Calculated properties

Crystal & Space group & Functional & Remark & Result \\
\hline
Fr2Rb6TeSe3 & Fmm2 & r²SCAN & - & conventional cell volume 2314 Å³; number of atoms in the cell 48 \\
MgBeTe2 & I-42d & HSEsol & - & unit cell volume 431.2 Å³; number of atoms in the cell 16 \\
C-type lutetium disilicate & - & PBE0-1/3 & - & volume of the unit cell (Z = 2) 275.7 Å³ \\
spinel MgY₂S₄ & Fd3̄m & HSE & - & unit cell volume (56 atoms) 1380 Å³ \\
Mg2GeSe4 & Fd-3m & mBEEF & - & conventional cell volume (56 atoms) 1294 Å³; volume per atom 23.10 Å³ \\
gamma'-MoC & P63/mmc & GGA-PBEsol & - & unit cell volume 81.80 Å³; number of atoms in the cell 8; volume per atom 10.23 Å³ \\
potassium trichloridocuprate(II) (KCuCl₃) & Pm3̄m & GGA-PBE & - & volume of the conventional unit cell 114.7 Å³; number of atoms in the cell 5 \\
FeMg₃Ca₃NaSi₈O₂₄ & P2 & r2SCAN+U & - & conventional cell volume 437.2 Å³; number of atoms in the cell 40 \\
calcium titanium tin oxide Ca₂TiSnO₆ & Amm2 & rigid-ion Morse (force field) & doubtful & cell volume (20 atoms) 243.8 Å³ \\
sillenite-type bismuth silicon oxide & - & BLYP & - & unit cell volume (66 atoms) 1155 Å³; volume per atom 17.50 Å³ \\
Hf3V2CN4 & R3m & PET-OMat-S (machine-learned potential) & - & volume of the conventional unit cell (hexagonal axes, 30 atoms) 323.1 Å³ \\
CoNi₂O₄ spinel & Fd3̄m & r2SCAN+U & - & unit cell volume (Z = 8) 549.4 Å³ \\
NbGa & Pnma & GGA-PBEsol & - & unit cell volume 129.9 Å³; number of formula units Z 4 \\
SrCdO2 & Pnma & DFT-LDA & - & unit cell volume (Z = 4) 231.2 Å³ \\
GeSiP₂ & R3m & rev-vdW-DF2 & - & unit cell volume (hexagonal axes) 280.1 Å³; number of formula units Z 3 \\
C7H4OCl2 & P21 & r2SCAN+rVV10 & - & cell volume 337.4 Å³; number of atoms in the cell 28 \\